In2Co3W in P4/mmm
functional: AM05
unit cell volume (6 atoms): 82.88 Å³

Ga2MnS3O in P1
functional: HSE06
unit cell volume: 139.8 Å³
number of formula units Z: 1
volume per atom: 19.98 Å³